Calculated properties

We ran r²SCAN + SOC on holes in zircon-type YAsO4 and found that its (PF/τ)_max (300 K) is 23 ×10¹⁰ W/(m K² s), its (PF/τ)_max (600 K) is 49 ×10¹⁰ W/(m K² s) and its (PF/τ)_max (900 K) is 58 ×10¹⁰ W/(m K² s).
We ran r2SCAN on Mg3Ti2O7 (space group Cmc2_1) (at 300 K) and found that its a-axis lattice thermal conductivity is 3.7 W/(m K), its lattice contribution to the b-axis thermal conductivity is 4.1 W/(m K) and its lattice thermal conductivity along the c axis is 3.7 W/(m K).